{"formula": "Dy4GaSbS9", "sg": "Aea2", "xc": "optB86b-vdW", "ΔHf [eV/atom]": -1.67}
{"formula": "TiVMoAl", "sg": "F-43m", "xc": "r²SCAN", "ΔHf [eV/atom]": -0.29}
{"formula": "rhombohedral Ca2CN2O", "sg": "R-3m", "xc": "r²SCAN", "ΔHf [eV/atom]": -1.78}
{"formula": "orthorhombic titanium gallium nitride Ti8Ga4N", "sg": "Pmmm", "xc": "r²SCAN", "ΔHf [eV/atom]": -0.66}
{"formula": "orthorhombic yttrium indium rhodium oxide YInRh2O6", "sg": "Pmc2_1", "xc": "revTPSS", "ΔHf [eV/atom]": -1.66}
{"formula": "tetragonal B5H9", "sg": "I4mm", "xc": "r2SCAN+rVV10", "ΔHf [eV/atom]": -0.04}
{"formula": "cubic HgSO4", "sg": "F-43m", "xc": "r²SCAN", "ΔHf [eV/atom]": -0.92, "measured": "HgSO4 (orthorhombic, Pmn21): formation enthalpy -704 kJ/mol, or -1.22 eV/atom"}
{"formula": "tetragonal PdMoN4H12O4", "sg": "I4_1/amd", "xc": "r2SCAN+rVV10", "ΔHf [eV/atom]": -0.80}
{"formula": "hexagonal Lu-Ag-Pb compound LuAgPb", "sg": "P-62m", "xc": "r²SCAN", "ΔHf [eV/atom]": -0.36}
{"formula": "triclinic C12H30N4O4", "sg": "P-1", "xc": "r2SCAN+rVV10", "ΔHf [eV/atom]": -0.38}
{"formula": "Al2AsSb", "sg": "Pmn21", "xc": "r²SCAN", "ΔHf [eV/atom]": -0.40}
{"formula": "trigonal zirconium tantalum carbide Zr2TaC3", "sg": "P-3m1", "xc": "PBEsol", "ΔHf [eV/atom]": -0.88}
{"formula": "cubic H8PNF2", "sg": "F-43m", "xc": "r²SCAN", "ΔHf [eV/atom]": -0.68}
{"formula": "tetragonal Mg-Ta-Ru compound MgTa3Ru4", "sg": "I4/mmm", "xc": "r²SCAN", "ΔHf [eV/atom]": -0.48}
{"formula": "cubic sodium copper sulfide NaCuS", "sg": "P2_13", "xc": "PBEsol", "ΔHf [eV/atom]": -0.63}
{"formula": "tetragonal ordered KBr0.2I0.8", "sg": "I4/mmm", "xc": "PET-MAD-S 1.6 (machine-learned potential)", "ΔHf [eV/atom]": -1.89}